- BiCrO3 in Pnma: r2SCAN+U electron density of states mass 0.68 m_e, effective density of conduction states at 300 K 1.4e+19 per cm³, distance to the next conduction band of its spin 0.00 eV, hole mass 1.3 m_e, hole density of states mass 1.7 m_e, effective density of valence states at 300 K 5.7e+19 per cm³